crystal, symmetry, system, theory, result
Y6MgZn, I4/mmm, -, r²SCAN, energy above hull 55 meV/atom; cohesive energy 3.56 eV/atom; states at Fermi level 0.89 per eV per atom; unenhanced Sommerfeld coefficient 16.88 mJ/(mol K²); density 4.42 g/cm³
Ti2LaBaO6, P4/mmm, at p = 15 GPa, PBEsol+DMFT, electronic heat capacity coefficient γ 9.82 mJ/(mol K²)
Hf2CSb, P6_3/mmc, -, "r2SCAN, harmonic", ratio of the lowest phonon gap's upper edge to its lower (1 if there is no gap) by r2SCAN 2.47; zero-point energy by r2SCAN 42.9 meV per atom; vibrational entropy at 298 K by r2SCAN 120.4 J/(mol K)
Sn4InPt3Sr2, P-4m2, -, r²SCAN, energy above hull 46 meV/atom; cohesive energy 4.35 eV/atom; states at Fermi level 0.38 per eV per atom; unenhanced Sommerfeld coefficient 8.9 mJ/(mol K²); density 9.31 g/cm³; formation energy with spin-orbit coupling -0.725 eV/atom
FeGa2Se4, P-42m, -, r²SCAN, vibrational entropy (50 K) 32.2 J/(mol K); vibrational entropy (100 K) 90.3 J/(mol K); vibrational entropy (200 K) 184.1 J/(mol K); vibrational entropy (298 K) 248.5 J/(mol K); vibrational entropy (600 K) 366.1 J/(mol K); vibrational entropy (1000 K) 455.0 J/(mol K)
B2 TcV, -, -, r²SCAN, energy above hull 0.0 meV/atom; cohesive energy 5.92 eV/atom; states at Fermi level 0.32 per eV per atom; unenhanced Sommerfeld coefficient 1.50 mJ/(mol K²); density 9.10 g/cm³
LiAlHO, Cm, -, "PET-MAD, harmonic, on a structure that the potential relaxed and DFT didn't", ratio of the lowest phonon gap's upper edge to its lower (1 if there is no gap) by a learned potential 1.03; zero-point energy by a learned potential 103.3 meV per atom; vibrational entropy at 298 K by a learned potential 47.6 J/(mol K)
AlNiCo2, P4/mmm, -, PBEsol+DMFT, electronic heat capacity coefficient γ 55.00 mJ/(mol K²)
TaMoInC, P-3m1, -, PBEsol+DMFT, electronic heat capacity coefficient γ 5.360 mJ/(mol K²)
CsCdAmTe3, Cmcm, -, r2SCAN+rVV10, energy above hull 2 meV/atom; cohesive energy 3.20 eV/atom; states at Fermi level 0.43 per eV per atom; unenhanced Sommerfeld coefficient 6.12 mJ/(mol K²); density 6.37 g/cm³; formation energy with spin-orbit coupling -1.173 eV/atom
NbInSb, Fddd, -, r²SCAN, energy above hull 112 meV/atom; cohesive energy 3.96 eV/atom; states at Fermi level 0.48 per eV per atom; unenhanced Sommerfeld coefficient 3.42 mJ/(mol K²); density 8.12 g/cm³; formation energy with spin-orbit coupling -0.168 eV/atom
Zr6Mn7, C2/m, -, r²SCAN, energy above hull 36 meV/atom; cohesive energy 4.47 eV/atom; states at Fermi level 0.95 per eV per atom; unenhanced Sommerfeld coefficient 29.0 mJ/(mol K²); density 6.62 g/cm³